Calculated properties

- rutile FeF$_{2}$ (space group P4$_{2}$/mnm): DFT-PBEsol m$_{spin}$(Fe) 3.33 μ_B [expt.: ordered moment = 4 μB (for Fe, 23 K)]